First-principles data

Formula  Symmetry  Method  Remark  Result
Br4Cl2Cs2Ir  I4/mmm, tetragonal  r2SCAN+rVV10  -  entropy of lattice vibrations at 50 K 85.5 J/(mol K); entropy of lattice vibrations at 100 K 185.4 J/(mol K); entropy of lattice vibrations at 200 K 319.5 J/(mol K); entropy of lattice vibrations at 298 K 404.1 J/(mol K); entropy of lattice vibrations at 600 K 558.0 J/(mol K); entropy of lattice vibrations at 1000 K 672.3 J/(mol K)
C5Si4Sn  I-4, tetragonal  DFT (r2SCAN)  -  lowest zone-center optical phonon frequency (negative if imaginary) 233.1 1/cm; coefficient of linear expansion at 300 K averaged over the three principal axes 2.689 10⁻⁶/K; Grüneisen constant γ at 300 K 0.786; C_p at 300 K 144.3 J/(mol K); standard entropy at 298.15 K 101.9 J/(mol K)
Ag3GaMg6  P21/m, monoclinic  DFT (r2SCAN)  -  ΔE_hull 27 meV/atom; E_coh per atom 2.32 eV/atom; total DOS at the Fermi energy 0.27 per eV per atom; band value of the electronic specific heat coefficient 6.4 mJ/(mol K²); mass per unit volume 4.77 g cm⁻³
LaAg2ZnF8  P-1  DFT (r2SCAN)  -  ΔE_hull 111 meV/atom; E_coh per atom 4.08 eV/atom; total DOS at the Fermi energy 0.56 per eV per atom; band value of the electronic specific heat coefficient 15.8 mJ/(mol K²); mass per unit volume 5.58 g cm⁻³
IrNiRh2  I4/mmm, tetragonal  DFT (r2SCAN)  -  ΔE_hull 14 meV/atom; E_coh per atom 5.67 eV/atom; total DOS at the Fermi energy 1.03 per eV per atom; band value of the electronic specific heat coefficient 9.68 mJ/(mol K²); mass per unit volume 14.45 g cm⁻³; formation enthalpy with spin-orbit coupling -0.010 eV/atom
RhS4Sn  P2/m, monoclinic  r2SCAN+rVV10  -  ΔE_hull 99 meV/atom; E_coh per atom 4.06 eV/atom; total DOS at the Fermi energy 0.41 per eV per atom; band value of the electronic specific heat coefficient 5.76 mJ/(mol K²); mass per unit volume 4.83 g cm⁻³; formation enthalpy with spin-orbit coupling -0.454 eV/atom
a-Fe71Ta20C9  -  DFT (r2SCAN)  a learned potential made the glass  vibrational entropy (300 K) 3.60 k_B per atom; zero point energy E_ZP 38.9 meV/atom
LiMgGa4  P-6m2  DFT (r2SCAN)  -  ΔE_hull 0.0 meV/atom; E_coh per atom 2.67 eV/atom; total DOS at the Fermi energy 0.25 per eV per atom; band value of the electronic specific heat coefficient 3.54 mJ/(mol K²); mass per unit volume 4.84 g cm⁻³
CCr4P3  C2, monoclinic  PBEsol+DMFT  -  γ 18.096 mJ/(mol K²)
AuGe2S2  C2/m, monoclinic  r2SCAN+rVV10  -  ΔE_hull 54 meV/atom; E_coh per atom 3.80 eV/atom; total DOS at the Fermi energy 0.28 per eV per atom; band value of the electronic specific heat coefficient 3.25 mJ/(mol K²); mass per unit volume 6.42 g cm⁻³; formation enthalpy with spin-orbit coupling -0.188 eV/atom
Zr5W  Cm  DFT (r2SCAN)  -  ΔE_hull 132 meV/atom; E_coh per atom 5.97 eV/atom; total DOS at the Fermi energy 1.16 per eV per atom; band value of the electronic specific heat coefficient 16.38 mJ/(mol K²); mass per unit volume 8.09 g cm⁻³; formation enthalpy with spin-orbit coupling 0.107 eV/atom
CdCsTe3Y  Cmcm, orthorhombic  r2SCAN+rVV10  -  entropy of lattice vibrations at 50 K 61.2 J/(mol K); entropy of lattice vibrations at 100 K 136.8 J/(mol K); entropy of lattice vibrations at 200 K 231.0 J/(mol K); entropy of lattice vibrations at 298 K 289.2 J/(mol K); entropy of lattice vibrations at 600 K 392.4 J/(mol K); entropy of lattice vibrations at 1000 K 468.6 J/(mol K)